{"compound": "Tl3SCl", "space_group": "C2/m", "method": "strained cells' levels (r2SCAN, without spin-orbit coupling)", "conduction-band deformation potential [eV]": 1.2}
{"compound": "sulvanite-type NbCu3S4", "space_group": "P-43m", "system": "temperature: 300, bands: hse06, carriers: electrons, doping: 19", "method": "strained cells' levels (r2SCAN, without spin-orbit coupling)", "conduction-band deformation potential [eV]": 2.6}
{"compound": "PdCuRbTe5", "space_group": "P2_1/m", "system": "temperature: 300, bands: hse06, carriers: electrons, doping: 19", "method": "strained cells' levels (r2SCAN, without spin-orbit coupling)", "conduction-band deformation potential [eV]": 0.8}